Formula; System; Functional; Remark; Result
amorphous Si2N2O; Se on N's site, mean over sites, Fermi level at the valence band's top, against trigonal Se and N2 molecules; DFT (r2SCAN); "the same calculation in HSE06 failed its lab check in oxides; a learned potential made the glass; a lower structure may be missing"; "formation energy in charge state +2 3.01 eV; formation energy in charge state +1 2.60 eV; formation energy in charge state 0 4.90 eV; formation energy in charge state -1 6.70 eV"
amorphous La2O3; interstitial Cl, mean over sites, Fermi level at the valence band's top, against Cl2 molecules; hybrid DFT (HSE06); "this method failed its lab check; a learned potential made the glass"; "formation energy in charge state 0 -0.32 eV; formation energy in charge state -1 0.59 eV"
O-Hf glass (33.3 at.% Hf, balance O); Auᵢ center, mean over sites, Fermi level at the valence band's top, against fcc Au; DFT (r2SCAN); "the same calculation in HSE06 failed its lab check; a learned potential made the glass"; "formation energy in charge state +3 -1.04 eV; formation energy in charge state +2 -0.08 eV; formation energy in charge state +1 0.43 eV; formation energy in charge state 0 3.34 eV; formation energy in charge state -1 5.49 eV"
O-La-Al glass (20 at.% La and 20 at.% Al, balance O); V_O center, mean over sites, Fermi level at the valence band's top, against O2 molecules; hybrid DFT (HSE06); "this method failed its lab check; a learned potential made the glass"; "formation energy in charge state +2 -1.13 eV; formation energy in charge state +1 2.51 eV; formation energy in charge state 0 6.06 eV; formation energy in charge state -1 10.84 eV; formation energy in charge state -2 15.75 eV"